BaZnTe2O7 [Ama2]; hybrid DFT (HSE06) (remark: without LO-TO splitting); highest optical phonon frequency at Γ 810 cm-1